BiInSe2 in #160
functional: r2SCAN and r2SCAN+rVV10
static dielectric constant: 64.8